Computed values

DFT-r2SCAN predicts that La2Cu2S5 in #84 has a unit cell volume (18 atoms) of 399.9 Å³ and a volume per atom of 22.22 Å³.
SevenNet-0 (machine-learned potential) gives V2Ni in #12 a unit-cell volume (Z = 2) of 76.51 Å³.
SevenNet-0+D3(BJ) (machine-learned potential) gives kyanite (Al2SiO5) a unit-cell volume (Z = 4) of 296.9 Å³ and a volume per atom of 9.279 Å³.
DFT-HSE06 gives FeCo10Ni in #25 (remark: doubtful: the cell isn't fully relaxed) a unit cell volume of 141.8 Å³, a number of atoms in the cell of 12 and a volume per atom of 11.82 Å³.
PET-MAD-S 1.6 (machine-learned potential) gives ZnCd3Te4 in P-43m a unit cell volume of 267.2 Å³ and a number of formula units Z of 1.
r²SCAN+rVV10 gives LiBiO2 in #15 a unit-cell volume of 235.0 Å³ and a number of formula units Z of 4.
DFT-PBE predicts that Heusler MnPd2Ge has a cell volume V (16 atoms) of 240.8 Å³.
DFT-HSE06 predicts that LuAlO3 in #221 has a unit-cell volume of 48.83 Å³ and a number of atoms in the cell of 5.
SevenNet-l3i5 (machine-learned potential) gives YFeSi in #129 a volume of the unit cell (6 atoms) of 105.8 Å³.
r²SCAN+rVV10 predicts that Ge-I has a volume of the conventional unit cell of 182.1 Å³ and a number of atoms in the cell of 8.
r²SCAN+rVV10 predicts that BaZn2 in #74 has a cell volume V (Z = 4) of 300.7 Å³.
DFT-r2SCAN gives Cu6AgZn12 in #148 a volume of the unit cell (hexagonal axes) of 748.4 Å³ and a number of atoms in the cell of 57.
DFT-r2SCAN predicts that Y2SiO5 in P21/c has a cell volume V of 400.0 Å³, a number of atoms in the cell of 32 and a volume per atom of 12.50 Å³.
DFT-r2SCAN predicts that Na3Ag2In9 in #71 has a cell volume V (28 atoms) of 694.7 Å³.
PET-OMAD-S (machine-learned potential) predicts that SnO2 in #4 has a cell volume V (Z = 4) of 259.6 Å³.
DFT-r2SCAN predicts that Sr10Fe10O27 in Pmm2 has a conventional cell volume (47 atoms) of 571.5 Å³.